We ran r²SCAN on orthorhombic Au$_2$Ga$_3$Pd (space group Pmc2$_1$) (remark: metallic, and in good metals electrons carry most of the heat) and found that its bulk-to-shear modulus ratio is 3.07, its speed of sound (longitudinal) is 3.81 km s⁻¹, its shear-wave speed c$_s$ is 1.81 km s⁻¹, its v$_m$ is 2.04 km s⁻¹, its θ$_D$ is 237 K and its minimum lattice thermal conductivity κ$_{min}$ is 0.63 W/mK. We ran r²SCAN+rVV10 on cubic ordered GaSb$_{0.25}$As$_{0.75}$ (space group P$\bar{4}$3m) and found that its bulk-to-shear modulus ratio is 1.58, its speed of sound (longitudinal) is 4.83 km s⁻¹, its shear-wave speed c$_s$ is 2.83 km s⁻¹, its v$_m$ is 3.14 km s⁻¹, its θ$_D$ is 324 K and its minimum lattice thermal conductivity κ$_{min}$ is 0.70 W/mK. We ran r²SCAN on rhombohedral O$_2$RbTl (space group R$\bar{3}$m) and found that its bulk-to-shear modulus ratio is 2.92, its speed of sound (longitudinal) is 3.91 km s⁻¹, its shear-wave speed c$_s$ is 1.89 km s⁻¹, its v$_m$ is 2.13 km s⁻¹, its θ$_D$ is 247 K and its minimum lattice thermal conductivity κ$_{min}$ is 0.65 W/mK. We ran r²SCAN+rVV10 on monoclinic F$_6$PtSn (space group C2/m) and found that its bulk-to-shear modulus ratio is 2.98, its speed of sound (longitudinal) is 2.97 km s⁻¹, its shear-wave speed c$_s$ is 1.43 km s⁻¹, its v$_m$ is 1.61 km s⁻¹, its θ$_D$ is 198 K and its minimum lattice thermal conductivity κ$_{min}$ is 0.55 W/mK.